Simulation summary

orthorhombic Ni6Rh5Cu in Cmmm by r2SCAN with spin–orbit coupling → net spin magnetization 0.80 T
orthorhombic Pt2IrO6 in Pnnm by r2SCAN (remark: the magnetic order is undecided) → maximum atomic magnetic moment μ_max 0.39 μ_B, net magnetization 0.00 T, Fermi-level spin polarization magnitude 0.00 %, lowest energy among non-FM spin configurations, referenced to FM -3 meV per magnetic atom
hexagonal Ti4GaSiN2 in P-6m2 by r2SCAN → spectral reflectance R(λ) at 450 nm 51 %, spectral reflectance R(λ) at 550 nm 53 %, spectral reflectance R(λ) at 633 nm 51 %, spectral reflectance R(λ) at 650 nm 51 %
AlVF5 in Immm by r2SCAN+U → net magnetization 0.42 T